Within r2SCAN, LaCu2Ga5 (Immm) is found to have a bulk modulus B0 of 88 GPa.
Au2 Pd9 Y1 (No. 123) was studied in r2SCAN, where its bulk modulus B0 equals 161 GPa.
Within r2SCAN, NbV3Ga2C2 (P3m1) is found to have a bulk modulus B0 of 186 GPa.
C1 F1 La1 N2 (No. 11) was studied in r2SCAN, where its bulk modulus B0 equals 92 GPa.